Simulation summary

formula & symmetry & functional & volume of the unit cell [Å³] & number of atoms in the cell & volume per atom [Å³] \\
\hline
barium zincate & P3₁21 & optB86b-vdW & 201.9 & 12 & 16.82 \\